## Co1 Na2 Se2 [Ibam]
r²SCAN results
E_form: -0.91 eV per atom

## Hg1 Pd1 Zr1 [P4/nmm]
optB88-vdW results
DOS within ~0.2 eV of EF: 0.514 states/eV per atom

## Cu1 La2 N1 Si1 [P21/m]
r²SCAN results
⟨ε2^inter⟩ (800–2500 nm): 15

## Na2MgSi5O12 [P2/c], Li on Mg's site
r²SCAN with HSE06 band edges results
zero-phonon line (ZPL) for electron capture at q = 0: 4.80 eV
Franck–Condon relaxation energy on electron trapping by the 0 charge state: 1.82 eV
⟨ħω⟩ (e⁻ capture, initial q = 0): 73 meV
lower-bound estimate of the Huang–Rhys parameter S for electron trapping in charge state 0: 25.1
classical electron capture barrier for charge state 0: 1.21 eV
peak photon energy emitted if electron capture by the 0 charge state is radiative: 2.98 eV

## Ag2 Po1 S6 V3 [P-62m]
r²SCAN results
electron effective mass mn* (density of states): 2.6 mₑ
electron effective density of states (Nc) at room temperature: 1e+20 cm^-3
CB1–CB2 separation within the CBM spin channel: 0.36 eV
hole eff. mass: 1.1 mₑ
DOS effective mass m*_DOS (holes): 2.1 mₑ
effective density of states at the valence band edge at room temperature: 7.6e+19 cm^-3

## Ag7 Ca3 Mg2 [R-3m]
r²SCAN results
E_form: -0.23 eV per atom

## Ta5 W4 [P-3m1]
mBEEF results
DOS within ~0.2 eV of EF: 0.735 states/eV per atom

## La2 O2 S3 Sr2 [C2/m]
PBEsol results
lowest optical-branch frequency at the BZ center (negative for an imaginary mode): 77.32 cm^-1
one-third of the trace of the high-frequency dielectric tensor: 4.812
long-wavelength index of refraction (isotropic average): 2.194

## Cu3 Sb4 V2 [P63/mmc]
r²SCAN results
remark: without LO-TO splitting
highest phonon wavenumber at q = 0 (without LO–TO splitting): 307 cm^-1

## Cs2LiCuCl4 [Fddd]
r²SCAN+rVV10 results
electric field gradient Vzz at Cs: -4.46 ×10²¹ V/m²
EFG asymmetry parameter η at the Cs site: 0.95
unsigned quadrupole coupling constant (QCC) of Cs: 0.370 MHz
highest nuclear quadrupole resonance frequency of cesium: 0.072 MHz
electric field gradient Vzz at Li: -0.008 ×10²¹ V/m²
EFG asymmetry parameter η at the Li site: 0.29

## Ge4 Mg1 Mn2 O12 [C2]
r²SCAN+U results
remark: without LO-TO splitting
highest phonon wavenumber at q = 0 (without LO–TO splitting): 925 cm^-1

## Lu1 Rb1 S2 [R-3m]
r²SCAN and r²SCAN+rVV10 results
static εr: 10.7

## Mo1 Nb1 Ru1 Zr1 [F-43m]
MACE-MPA-0 (machine-learned potential) results
atomic volume: 17.2 Å³ per atom

## FrAsP2O8 [P-3]
r²SCAN results
E above hull: 0.0 meV atom⁻¹
density: 4.52 g/cc
formation energy with SOC: -2.045 eV per atom

## O6 Pb1 Sb2 [P-31m], at a temperature of 300 K
r²SCAN results
phonon thermal conductivity (κph): 5.5 W/(m·K)
monoisotopic lattice thermal conductivity: 5.5 W/(m·K)
lattice thermal conductivity at a grain size of 100 nm: 4.6 W/(m·K)
lattice thermal diffusivity: 2.6 mm²/s
constant-volume volumetric heat capacity ρc_v: 2.13 MJ/(m³ K)
anharmonic phonon line width in % of frequency (heat-capacity-weighted average): 1.2

## high-temperature BaSiO3
CHGNet 0.3.0 (machine-learned potential) results
atomic volume: 16.8 Å³ per atom

## Pd3Co2 [Cmmm]
HSE06 results
DOS within ~0.2 eV of EF: 0.318 states/eV per atom
spin polarization near the Fermi level: -27.31 %
largest local spin magnetic moment μ_spin: 2.495 Bohr magnetons

## Sr2MnSbO6 [I4/m]
HSE06 results
calculated smallest direct band-gap energy Eg,dir: 2.82 eV
bandgap calculated with spin–orbit coupling (SOC): 2.01 eV

## O7 Sc2 Zr2 [C2/m]
HLE17 results
remark: doubtful
hole conductivity effective mass (directional harmonic mean): 4.246 mₑ

## N4 O1 Sr3 (001) surface [I4/mmm]
r²SCAN+rVV10 results
E_surf: 0.61 J/m2

## CuMgFeF6 [P42nm]
r²SCAN+U results
⟨q_Bader⟩(Cu): 1.36 e
⟨q_Bader⟩(Mg): 1.80 e
⟨q_Bader⟩(Fe): 1.71 e
⟨q_Bader⟩(F): -0.81 e

## Pd4 Pt1 V5 [P4/mmm]
r²SCAN results
maximum spin moment within an atomic sphere: 1.38 Bohr magnetons

## InP (110)/CuInSe2 (110)
r²SCAN+rVV10 with dielectric-dependent hybrid r²SCAN band edges results
hole barrier from InP into CuInSe2: -0.24 eV

## Fe1 Mo6 Na9 O24 [R-3]
HSE06 results
maximum magnitude of the atomic-sphere moment μ(Fe): 4.07 Bohr magnetons

## Cd2 Mg2 S1 Te3 [Cm], under 1 GPa
optB88-vdW results
calculated minimum direct energy gap: 1.208 eV

## Au6 Ca1 Mg1 [Pmm2]
r²SCAN results
shear modulus: 24.4 GPa
elastic modulus: 67.8 GPa
negative ratio of transverse to axial strain: 0.39
density: 14 g/cc
hydrostatic bulk modulus: 102 GPa
Ranganathan–Ostoja-Starzewski anisotropy index: 0.28

## Ir2 Pt1 [I4/mmm]
PET-OMAD-S (machine-learned potential) results
E_form: 0.03 eV per atom

## TaNbSi [Fmmm]
r²SCAN results
electric field gradient Vzz at Ta: 8.30 ×10²¹ V/m²
EFG asymmetry parameter η at the Ta site: 0.37
unsigned quadrupole coupling constant (QCC) of Ta: 637 MHz
highest nuclear quadrupole resonance frequency of tantalum: 134 MHz
electric field gradient Vzz at Nb: 3.20 ×10²¹ V/m²
EFG asymmetry parameter η at the Nb site: 0.46

## Ca2 Ce1 S4 [Pbam]
r²SCAN results
conduction-band effective mass along c: 19 mₑ

## Cu2Sb [P4/nmm]
r²SCAN results
shortest Cu–Cu distance: 2.57 Å
shortest Cu–Sb bond length: 2.64 Å

## Li1 Mg1 Te2 [Amm2]
PBEsol results
lowest optical-branch frequency at the BZ center (negative for an imaginary mode): 39.12 cm^-1

## Al4 Mg3 O9 [Cmm2]
r²SCAN with the gap of HSE06, with independent particles results
film extinction coefficient at 193 nm: 0.13
193 nm refractive index (RI) of the film: 1.90